Formula; Space group; Case; Functional; Remark; Result
NbPTe3Se; C2/c; -; r²SCAN+rVV10; -; energy of formation -0.3 eV per atom
BaO(100) (Fm-3m) deposited on Ba2MgWO6(100) (Fm-3m); -; -; r²SCAN+rVV10; -; "work of separation 2.84 J/m²; shortest distance across 1.97 Å; interface dipole -2.25 eV"
LiAuH2; R-3m; (11-20)-oriented surface, 4.7 Å thick layer; HSE12; -; surface ionization energy 5.7 eV
Sr3Lu4O9; R32; holes; r²SCAN + spin-orbit coupling; The holes are so heavy that they may hop rather than move in bands, which the calculation assumes; "Seebeck coefficient at 300 K (doping 1e+18 per cm³) 706 μV/K; Seebeck coefficient at 300 K (doping 1e+19 per cm³) 509 μV/K; Seebeck coefficient at 300 K (doping 1e+20 per cm³) 315 μV/K; Seebeck coefficient at 300 K (doping 1e+21 per cm³) 143 μV/K"
Sc4NiGe8; Pmm2; -; r2SCAN; -; "interband ε2 (3 eV) 17; interband ε2 (5 eV) 10"
Si3N4; -; H migration by the interstitial mechanism, β-phase, charge +1; RPA+ on r²SCAN's orbitals; this method missed its lab check; migration barrier (along [0 0 1]) 1.25 eV
Ba2TiO4; I4/mmm; holes; HSE06 + spin-orbit coupling; -; "Seebeck coefficient at 900 K (doping 1e+18 per cm³) 800 μV/K; Seebeck coefficient at 900 K (doping 1e+19 per cm³) 602 μV/K; Seebeck coefficient at 900 K (doping 1e+20 per cm³) 404 μV/K; Seebeck coefficient at 900 K (doping 1e+21 per cm³) 213 μV/K"
CoH4C6O3; P-1; -; r²SCAN+rVV10; -; "energy above hull 313 meV/atom; cohesive energy 5.26 eV/atom; density 1.91 g/cm³"